* ZnBa2Sb2 (Ibam, orthorhombic), O on the Sb site, at the allowed chemical potentials that minimize its formation energy: r2SCAN+rVV10 with HSE06 band edges (remark: further charges may be stable) formation energy with Fermi level in mid gap 2.07 eV
* 4H-carborundum, Ca on the Si site, 2a position (0, 0, 0), optimal growth conditions for forming this defect: r2SCAN with HSE06 band edges formation energy with Fermi level in mid gap 5.62 eV
* SnZn2SiN4 (Pmn21, orthorhombic), C on the N site, Wyckoff site 4b, x = 0.22, y = 0.82, z = 0.89, at equilibrium with the host's decomposition phases: r2SCAN with HSE06 band edges formation energy with Fermi level in mid gap 3.48 eV
* γ-BIBO, B interstitial, at the allowed chemical potentials that minimize its formation energy: r2SCAN with HSE06 band edges (remark: further charges may be stable) formation energy with Fermi level in mid gap 2.38 eV
* SnMg2GeN4 (Pmn21, orthorhombic), Sb on the Sn site, reservoirs: phases into which the host would decompose: r2SCAN with HSE06 band edges (remark: further charges may be stable) formation energy with Fermi level in mid gap 0.29 eV
* LaZnPO (P4/nmm), F on O's site, in the growth that favours it most: r2SCAN with HSE06 band edges (remark: further charges may be stable) formation energy with Fermi level in mid gap -0.54 eV
* KF·2H2O (Pmc21, orthorhombic), vacancy on the F sublattice, at the allowed chemical potentials that minimize its formation energy: r2SCAN+rVV10 with HSE06 band edges formation energy with Fermi level in mid gap 0.32 eV
* CdHgTe2 (Pmn21, orthorhombic), Li on the Hg site, at the allowed chemical potentials that minimize its formation energy: r2SCAN+rVV10 with HSE06 band edges formation energy with Fermi level in mid gap 0.27 eV
* SnCdCu2Se3S (Cm, monoclinic), In on the Cd site, at the allowed chemical potentials that minimize its formation energy: r2SCAN with HSE06 band edges formation energy with Fermi level in mid gap 0.06 eV
* LaMg2NbN4 (Pmn21), interstitial H, in the growth that favours it most: r2SCAN with HSE06 band edges formation energy with Fermi level in mid gap 0.86 eV
* monoclinic lithium boronitride, C on the N site, at (0.07, 0.56, 0.78), Wyckoff 4e, for the growth condition that minimizes the defect's E_f: r2SCAN with HSE06 band edges formation energy with Fermi level in mid gap 1.54 eV
* CdMg4S5 (I-4m2, tetragonal), H at an interstitial site, at the allowed chemical potentials that minimize its formation energy: r2SCAN with HSE06 band edges formation energy with Fermi level in mid gap 1.70 eV
* half-Heusler PdScSb (F-43m, cubic), Sn on the Sb site, at the allowed chemical potentials that minimize its formation energy: r2SCAN with HSE06 band edges (remark: Its formation energy is below zero at every Fermi level, so either the crystal takes up this defect in bulk, or a competing phase that would limit it isn't listed) formation energy with Fermi level in mid gap -0.56 eV
* Sr4SbAsO (I4mm), As on O's site, in the growth that favours it most: r2SCAN+rVV10 with HSE06 band edges formation energy with Fermi level in mid gap 2.76 eV
* Bi2Si2O7 (C2/m, monoclinic), As on the Si site, at the allowed chemical potentials that minimize its formation energy: r2SCAN with HSE06 band edges formation energy with Fermi level in mid gap 0.22 eV
* high-pressure clinoenstatite (magnesium metasilicate) (C2/c, monoclinic), Mg interstitial, at the allowed chemical potentials that minimize its formation energy: r2SCAN with HSE06 band edges (remark: further charges may be stable) formation energy with Fermi level in mid gap 3.22 eV
* BaZrO3 (barium zirconium oxide) (I4/mcm, tetragonal), N on the O site, 4a position (0, 0, 0.25), optimal growth conditions for forming this defect: r2SCAN with HSE06 band edges formation energy with Fermi level in mid gap 1.43 eV
* Zn2YLaAs2O2 (P4mm, tetragonal), H at an interstitial site, at the allowed chemical potentials that minimize its formation energy: r2SCAN with HSE06 band edges formation energy with Fermi level in mid gap 1.79 eV
* CuBi2KS4 (Cmc21, orthorhombic), F on the S site, 4a position (0, 0.43, 0.01), optimal growth conditions for forming this defect: r2SCAN with HSE06 band edges formation energy with Fermi level in mid gap 0.62 eV
* In2Cu2Te3S (C2, monoclinic), F on the Te site, 2a position (0, 0.76, 0), optimal growth conditions for forming this defect: r2SCAN+rVV10 with HSE06 band edges formation energy with Fermi level in mid gap 1.41 eV
* SnBa2 (Pnma, orthorhombic), K on the Ba site, growth environment most conducive to this defect, lattice site 4c (0.02, 0.25, 0.18): r2SCAN with HSE06 band edges formation energy with Fermi level in mid gap 0.28 eV
* Mg2AsN3 (Cmc21, orthorhombic), vacancy on the As sublattice, reservoirs: phases into which the host would decompose: r2SCAN with HSE06 band edges (remark: further charges may be stable) formation energy with Fermi level in mid gap 5.38 eV
* Be2GeSiP4 (I-4, tetragonal), Ge antisite on the Si site, at the allowed chemical potentials that minimize its formation energy: r2SCAN with HSE06 band edges formation energy with Fermi level in mid gap 0.04 eV
* Y2BaTe4 (Pnma, orthorhombic), vacancy on the Y sublattice, growth environment most conducive to this defect, lattice site 4c (0.06, 0.25, 0.39): r2SCAN+rVV10 with HSE06 band edges (remark: further charges may be stable) formation energy with Fermi level in mid gap 1.68 eV
* rock-salt PbTe (Fm-3m), interstitial Te, in the growth that favours it most: r2SCAN+rVV10 with HSE06 band edges (remark: further charges may be stable) formation energy with Fermi level in mid gap 2.13 eV
* Ti4Ba2O9F2 (C2/m, monoclinic), O antisite on the F site, at the allowed chemical potentials that minimize its formation energy: r2SCAN with HSE06 band edges (remark: further charges may be stable) formation energy with Fermi level in mid gap 1.13 eV
* beta-germanium(IV) selenide, Ge interstitial, at the allowed chemical potentials that minimize its formation energy: r2SCAN+rVV10 with HSE06 band edges (remark: further charges may be stable) formation energy with Fermi level in mid gap 1.39 eV
* In3P2O8 (I-43d, cubic), Cl on the O site, at (0.04, 0.38, 0.13), Wyckoff 48e, for the growth condition that minimizes the defect's E_f: r2SCAN with HSE06 band edges formation energy with Fermi level in mid gap 1.64 eV
* CdGa4As4Se (R3m), Li on Cd's site, in the growth that favours it most: r2SCAN with HSE06 band edges formation energy with Fermi level in mid gap 0.16 eV
* Ca2Sn (dicalcium stannide) (Pnma, orthorhombic), Li at an interstitial site, at the allowed chemical potentials that minimize its formation energy: r2SCAN with HSE06 band edges formation energy with Fermi level in mid gap 0.71 eV
* Sr9Cu2Zn4O14 (C2/m), Cu on Zn's site, site 4i at 0.4 0 0.46, in the growth that favours it most: r2SCAN with HSE06 band edges (remark: further charges may be stable) formation energy with Fermi level in mid gap 0.72 eV
* cerussite (PbCO3) (Pnma), Tl on Pb's site, in the growth that favours it most: r2SCAN with HSE06 band edges (remark: further charges may be stable) formation energy with Fermi level in mid gap -0.15 eV